DFT results

r2SCAN+rVV10 with HSE06 band edges gives a Cd self-interstitial in ordered Hg$_{0.25}$Cd$_{0.75}$Te (space group #215) a transition level above valence band (+2/+1) of 1.09 eV, a transition level below conduction band (+2/+1) of 0.03 eV and a transition level below conduction band (+1/0) of 0.01 eV. r2SCAN shifted to the HSE06 gap gives Ce2 Li3 S6 U1 (space group #12) a refractive index at long wavelengths of 2.75, an electronic permittivity of 7.55, a refractive index at 589 nm of 2.17, a birefringence at long wavelengths of 0.605, a birefringence at 589 nm of 0.350 and an onset of direct absorption at 1 per μm of 0.96 eV. PBEsol predicts that HfTiCr4 (space group Pmma) (2 + 2 superlattice) has a bulk modulus of 209 GPa. r2SCAN+U predicts that Co1 K2 O4 Si1 (space group #29) has a theoretical least direct gap of 3.60 eV. r2SCAN gives Sr2RhIrN2 (space group Pmmm) an electrons per atom (filled shells, Rh 4d) of 8.0, a band centre from the Fermi level (filled shells, Rh 4d) of -2.35 eV, an electrons per atom (filled shells, Ir 5d) of 7.7, a band centre from the Fermi level (filled shells, Ir 5d) of -2.47 eV, an electrons per atom (filled shells, N 2p) of 4.2 and a band centre from the Fermi level (filled shells, N 2p) of -4.47 eV. r2SCAN gives Au1 Ba1 Ge1 Sn2 (space group #107) a shear modulus of 30.3 GPa, a Young's modulus of 77.9 GPa, a Poisson ratio of 0.28, a density of 8.09 g/cm³, a hydrostatic bulk modulus of 60.1 GPa and a universal anisotropy index of 0.14. r2SCAN gives La2PdN2 (space group I4/mmm) a shear modulus of 52.4 GPa, a Young's modulus of 137 GPa, a Poisson ratio of 0.30, a density of 7.65 g/cm³, a hydrostatic bulk modulus of 116 GPa and a universal anisotropy index of 0.66. r2SCAN gives TiFeAl2 (space group P4/mmm) a net moment of 0.00 μB/atom. r2SCAN gives La2PtP2 (space group P63/mmc) a states at Fermi level with spin-orbit coupling of 0.21 per eV per atom and a cohesive energy with spin-orbit coupling of 5.57 eV/atom. r2SCAN+rVV10 gives Ag1 Br6 K1 Ti1 (space group #163) a mean Bader basin volume (K) of 21.8 Å³, a mean Bader basin volume (Ag) of 20.2 Å³, a mean Bader basin volume (Ti) of 9.2 Å³ and a mean Bader basin volume (Br) of 38.1 Å³. r2SCAN predicts that ordered ScGa$_{4.5}$Al$_{0.5}$ (space group #123) has a field gradient Vzz (Al) of 0.71 ×10²¹ V/m², a field gradient's asymmetry (Al) of 0.00, a quadrupole coupling size (Al) of 2.51 MHz and a highest NQR line (Al) of 0.752 MHz. r2SCAN gives Co3 Ir5 (space group #15) (remark: metallic, and in good metals electrons carry most of the heat) a bulk over shear modulus of 2.15, a longitudinal sound speed of 5.16 km/s, a transverse sound speed of 2.76 km/s, a mean sound speed of 3.09 km/s, a Debye temperature of 389 K and a minimum lattice thermal conductivity of 1.1 W/(m K). r2SCAN+rVV10 gives Au2 O10 Se3 (space group #36) a hole density of states mass of 5.1 m_e, an effective density of valence states at 300 K of 2.9e+20 per cm³ and a distance to the next valence band of 0.00 eV. r2SCAN gives Zr2N2Se (space group P63/mmc) a distance to the next valence band of 0.14 eV. r2SCAN predicts that Ge on Al's site next to interstitial H in alpha-Al2O3 (space group R-3c) has a metastable transition level above valence band (+2/+1) of 4.28 eV and a metastable transition level above valence band (+1/0) of 3.13 eV. HSE06 + spin-orbit coupling predicts that electrons in ZnGa2Se2S2 (space group C2) has a Seebeck coefficient at 600 K (doping 1e+18 per cm³) of -384 μV/K, a Seebeck coefficient at 600 K (doping 1e+19 per cm³) of -197 μV/K and a Seebeck coefficient at 600 K (doping 1e+20 per cm³) of -71 μV/K. MACE-MPA-0 (machine-learned potential) gives MgYRh2Ge2 (space group P-3m1) (remark: without LO-TO splitting) a top optical phonon of 305 cm-1. r2SCAN shifted to the HSE06 gap predicts that H7 O9 P3 Rb2 (space group #2) has a refractive index at 589 nm (at 45° from c) of 1.49, a refractive index at 589 nm (at 31° from b) of 1.50 and a refractive index at 589 nm (at 43° from a) of 1.53. PBEsol gives ordered Ga$_{0.5}$Al$_{0.5}$N (space group #8) (under uniaxial strain of +0.75% in the [100] direction) an energy relative to the unstrained cell of 0.542 meV/atom and a uniaxial stress, positive in tension of 2.122 GPa. AM05 predicts that A15 V$_{3}$Ir has a density of states within about 0.4 eV of the Fermi level of 0.853 states/eV per atom. r2SCAN and r2SCAN+rVV10 predicts that Ga2SiTe (space group I-42d) (remark: signs depend on the cell's orientation) has a Pockels coefficient (r41) of 3.67 pm/V and a Pockels coefficient (r63) of 3.67 pm/V. r2SCAN + spin-orbit coupling gives mobile electrons in fluorite-type mercury difluoride a Seebeck coefficient at 300 K (doping 1e+18 per cm³) of -346 μV/K, a Seebeck coefficient at 300 K (doping 1e+19 per cm³) of -162 μV/K and a Seebeck coefficient at 300 K (doping 1e+20 per cm³) of -45 μV/K. r2SCAN+rVV10 predicts that Cs3 Pm1 Pr2 S6 (space group #12) has a distance to the next valence band of 0.00 eV. r2SCAN predicts that BaSn(SO4)2 (space group P-3) has an elastic constant (C11) of 42.3 GPa, an elastic constant (C12) of 6.3 GPa, an elastic constant (C13) of 22.6 GPa, an elastic constant (C33) of 74.6 GPa, an elastic constant (C44) of 24.9 GPa and an elastic constant (C14) of 5.4 GPa.